When orthorhombic Mg5PdAu2 (Pbam) is calculated with r2SCAN, the Fermi-level DOS including spin-orbit effects is 0.34 per eV per atom.
When SrYAu2Zn2 (P-3m1) is calculated with r2SCAN, the Fermi-level DOS including spin-orbit effects is 0.52 per eV per atom.